First-principles data

At the HSE06, as a correction to r2SCAN+rVV10 level, the monoclinic Ac2MgSiN4 (10-1) surface in P2_1/m, no. 11 shows a surface HSE06 ionisation potential (IP) for the lowest-energy facet of 3.01 eV and a surface electron affinity (EA) from the HSE06 hybrid functional of 0.84 eV.

At the r2SCAN+rVV10 level, monoclinic Na2Cr2VTe6 in C2/m, no. 12 shows a Cr 3d partial density of states at the Fermi level per eV per Cr atom of 0.14, a V 3d partial density of states at the Fermi level per eV per V atom of 0.93, a Te 5s partial density of states at the Fermi level per eV per Te atom of 0.004 and a Te 5p partial density of states at the Fermi level per eV per Te atom of 0.27.

According to r2SCAN+rVV10, amorphous Sn51Zn29Zr11In9 oxide (remark: a learned potential made the glass; this method failed its lab check; its conductivities tend to be low) has a vibrational thermal conductivity at 600 K in the Allen–Feldman model of 0.964 W/m·K.

According to r²SCAN, monoclinic SrLaC4 in C2/m, no. 12 has an atomic volume of 17.9 Å³ per atom.

At the r2SCAN+rVV10 level, non-crystalline silicon zirconium oxide (Zr/(Si+Zr) = 0.06) (remark: a learned potential made the glass; this method failed its lab check; its conductivities tend to be low) shows a vibrational thermal conductivity at 600 K in the Allen–Feldman model of 1.07 W/m·K.

According to r²SCAN, monoclinic Ba2HfReN5 in P2_1/m, no. 11 has a magnetization M of 0.00 μ_B/atom.

According to PET-OMAD-S (machine-learned potential), TaW2Mo in Immm has a lowest zone-centre optic mode frequency (negative when imaginary) of 144.1 cm^-1.

According to r²SCAN, orthorhombic SrSnS3 in Cmcm, no. 63 has a vibrational contribution to the free energy at 50 K of 33 meV atom⁻¹, a vibrational contribution to the free energy at 100 K of 30 meV atom⁻¹, a vibrational contribution to the free energy at 200 K of 12 meV atom⁻¹, a vibrational contribution to the free energy at 298 K of -16 meV atom⁻¹, a vibrational contribution to the free energy at 600 K of -146 meV atom⁻¹ and a vibrational contribution to the free energy at 1000 K of -377 meV atom⁻¹.

At the r²SCAN level, tetragonal LiThAsO in P4/nmm, no. 129 shows an E above hull of 0.0 meV atom⁻¹, a cohesive energy of 5.67 eV per atom, a ρ of 7.75 g/cm³ and a formation energy with SOC of -2.359 eV per atom.

According to r²SCAN, orthorhombic MoCrB3 in Cmcm, no. 63 has a number of electrons in occupied 4d states per Mo atom of 5.1, a molybdenum 4d band centre (filled states only, Fermi level at zero) of -4.48 eV, a number of electrons in occupied 3d states per Cr atom of 5.1, a chromium 3d band centre (filled states only, Fermi level at zero) of -2.62 eV, a number of electrons in occupied 2p states per B atom of 2.5 and a boron 2p band centre (filled states only, Fermi level at zero) of -6.07 eV.

According to r2SCAN+rVV10 shifted to the HSE06 gap, monoclinic Ba2Se3 in C2/m, no. 12 has a nb(589 nm) of 2.32, a refractive index at 589 nm at 30° to the c axis of 2.35 and a n(589 nm) at 40° from the a axis of 4.00.

At the PBEsol level, tetragonal Nb3Cu2Al in P4/mmm, no. 123 shows a room-temperature resistivity of 18.1 uOhm cm.

According to r²SCAN, hexagonal Th2Ta6O19 in P6_3/mcm, no. 193 (remark: has imaginary modes; without LO-TO splitting) has a top zone-centre optical mode of 984 cm^-1.

According to r2SCAN+rVV10, triclinic C5H6AgClN2O4 in P-1, no. 2 has a linear pressure coefficient of Eg of -135 meV/GPa, a computed hydrostatic deformation potential of the gap (dE_g/dlnV) of 2.37 eV, a computed direct band gap deformation potential ∂Eg,dir/∂ln V of 2.87 eV and a bulk modulus of 17.6 GPa.

At the r2SCAN shifted to the HSE06 gap + SOC level, La3Ag3Bi4 in I-43d shows a coefficient of direct absorption for 589 nm light of 57 per μm and an ideal solar cell efficiency for a 0.5 μm thick absorber with direct absorption only of 13.1 %.

According to r²SCAN, tetragonal Ta8Si3C in P422, no. 89 has a lowest zone-centre optic mode frequency (negative when imaginary) of -58.18 cm^-1.

According to r²SCAN, monoclinic La6Ru2Au in C2/m, no. 12 has a density of electronic states at εF of 0.90 per eV per atom.

At the HSE06 level, orthorhombic TaSi in Pnma, no. 62 (+1% uniaxial strain along [001], other dimensions held) (remark: without LO-TO splitting) shows a top zone-centre optical mode of 443 cm^-1.

At the r²SCAN level, monoclinic Ni3Ir2B2 in C2/m, no. 12 shows an interband ε2 at 3 eV of 14 and an interband ε2 at 5 eV of 8.8.

According to r2SCAN+rVV10, SnSF2 in P3m1 has an atomic volume of 16.8 Å³ per atom.

According to r²SCAN, tetragonal NbPt2Ni in I4/mmm, no. 139 (on the lattice of HfPt2Ni) has an electronic density of states near the Fermi level (within about 0.2 eV) of 0.485 states/eV per atom, a Fermi velocity averaged over the Fermi surface of 4.322 10⁵ m/s, a G_VRH of 98.12 GPa, a Hill-averaged Young's modulus of 255.2 GPa, a c11 of 296.0 GPa and a c12 of 165.7 GPa.

At the HISS level, tetragonal LaCu2BiO2Se2 in P4mm, no. 99 shows a computed minimum direct energy gap of 1.584 eV.

According to r2SCAN+U, orthorhombic SrMnF4 in Cmc2_1, no. 36 has a magnetization M of 0.00 μ_B/atom.

At the PBE0 level, a complex of the O vacancy and Al at the Sc position in cubic Sc2O3 shows an ε(2+/+) − Ev of 4.17 eV, an ε(+/0) − Ev of 4.78 eV and an ε(0/-) − Ev of 5.86 eV.